{"formula": "Zr₃Sn₂Se₈", "sg": "C2/m, monoclinic", "case": "Zr on the Sn site (Zr_Sn)", "xc": "r2SCAN+rVV10 with HSE06 band edges", "remark": "further charges may be stable", "(+2/+1) double donor level above the valence band [eV]": 0.89, "(+2/+1) double donor level below the conduction band [eV]": 0.01, "(+1/0) donor level above the valence band [eV]": 0.90, "(+1/0) donor level below the conduction band [eV]": 0.00}
{"formula": "Ca₂SeS", "sg": "P4/mmm, tetragonal", "xc": "r2SCAN shifted to the HSE06 gap", "refractive index at 589 nm (E ⊥ c)": 2.28, "nc(589 nm)": 2.27}
{"formula": "VW₂Mn₅B₂", "sg": "P4/mbm, tetragonal", "xc": "DFT-r2SCAN", "plasma energy ħω_p [eV]": 2.51, "root mean square (RMS) electron velocity on the Fermi surface [×10⁵ m/s]": 2.35, "resistivity–mean free path product (ρλ) [×10⁻¹⁶ Ω m²]": 21.3, "smallest principal plasma frequency [eV]": 1.80, "maximum plasma frequency [eV]": 3.51, "resistivity–mean free path product along the best axis [×10⁻¹⁶ Ω m²]": 12.7}
{"formula": "TiNbSi", "sg": "P6̄2m, hexagonal", "xc": "DFT-r2SCAN", "L* value": 82, "a* value": -2, "CIELAB b* (+ yellow, − blue)": 17, "chroma (C*ab)": 17}
{"formula": "Na₂LiVS₄", "sg": "Pmn2₁, orthorhombic", "xc": "r2SCAN+SOC", "r2SCAN gap with SOC [eV]": 1.48}
{"formula": "LiBaPt", "sg": "P4/nmm", "xc": "r2SCAN+rVV10", "ΔEf [eV/atom]": -0.59}
{"formula": "Hg₃As₂BrCl", "sg": "P1, triclinic", "xc": "r2SCAN+D3(BJ)-ATM+SOC", "electron effective mass [m_e]": 0.31}
{"formula": "ScMg₂Pt", "sg": "F4̄3m, cubic", "xc": "DFT-r2SCAN", "plasma energy ħω_p [eV]": 4.29, "root mean square (RMS) electron velocity on the Fermi surface [×10⁵ m/s]": 4.35, "resistivity–mean free path product (ρλ) [×10⁻¹⁶ Ω m²]": 12.1}
{"formula": "Y₂CuAuO₄", "sg": "P6̄m2, hexagonal", "xc": "DFT-r2SCAN", "calculated Eg [eV]": 2.83}
{"formula": "Zn₂SeS", "sg": "R3m, rhombohedral", "case": "neutral S vacancy (V_S), S-rich regime", "xc": "DFT-r2SCAN", "unrelaxed defect formation energy [eV]": 4.61, "total moment difference (final − initial) [μB]": 0.0}
{"formula": "Rb3CdH5", "sg": "I4/mcm", "xc": "DFT-r2SCAN", "calculated minimum direct band gap [eV]": 3.66}
{"formula": "NaMgPSO₃·9H₂O", "sg": "P2₁, monoclinic", "xc": "r2SCAN+rVV10", "calculated Eg [eV]": 4.72}
{"formula": "NpPd₃", "sg": "P6₃/mmc, hexagonal", "xc": "MACE-MPA-0 (machine-learned potential)", "softest optical mode frequency at q = 0 (negative if unstable) [cm-1]": 48.83}
{"formula": "Gd₄N₂SeS₂", "sg": "C2/m, monoclinic", "xc": "DFT-r2SCAN", "average Bader volume per Gd atom [Å^3]": 17.2, "average Bader volume per N atom [Å^3]": 18.6, "average Bader volume per Se atom [Å^3]": 29.6, "average Bader volume per S atom [Å^3]": 33.6}
{"formula": "SrZrF₆", "sg": "Cmme, orthorhombic", "case": "Zr on the Sr site (Zr_Sr)", "xc": "r2SCAN with HSE06 band edges", "remark": "further charges may be stable", "N_unpaired (q = +2)": 0.00, "N_unpaired (q = +1)": 1, "N_unpaired (q = 0)": 2}
{"formula": "CaCuSbTe₃", "sg": "P2₁/m, monoclinic", "xc": "r2SCAN+rVV10", "E(VB) − E(VB−1) [eV]": 0.25}